Simulation summary

Crystal  Symmetry  Theory  Result
tetragonal Cl2FHfO  P4_2/mmc  r²SCAN  conventional cell volume 243.1 Å³; number of formula units Z 2; volume per atom 24.31 Å³
orthorhombic Mg3Sc  Imm2  MACE-MPA-0 (machine-learned potential)  unit cell volume (Z = 2) 187.3 Å³
alpha-ZnP2O6  C2/c  r²SCAN  cell volume (36 atoms) 409.0 Å³
monoclinic ClNOs2P2  Pc  SevenNet-0 (machine-learned potential)  unit cell volume (12 atoms) 166.9 Å³; volume per atom 13.90 Å³
tetragonal InRhTa4  I422  SOGGA11  unit cell volume (Z = 2) 224.7 Å³
monoclinic Ac2AsLi6P3  Cm  r2SCAN+D3(BJ)-ATM  cell volume 458.7 Å³; number of formula units Z 2
orthorhombic germanium carbide  Cmmm  GGA-PBEsol  cell volume (8 atoms) 130.1 Å³
tetragonal Cd2MgSTe2  I-4m2  PET-OMAD-S (machine-learned potential)  conventional cell volume (Z = 2) 365.7 Å³
rhombohedral CCr2Rh  R3m  r²SCAN  unit cell volume (hexagonal axes, Z = 3) 131.3 Å³
antifluorite sodium selenide  -  r2SCAN+rVV10  volume of the unit cell 307.7 Å³; number of formula units Z 4
rhombohedral BiPoY2  R-3m  r2SCAN+rVV10  unit cell volume (hexagonal axes, 12 atoms) 376.0 Å³
Pd3Cu5  Im-3m  r²SCAN  unit-cell volume 205.4 Å³; number of atoms in the cell 16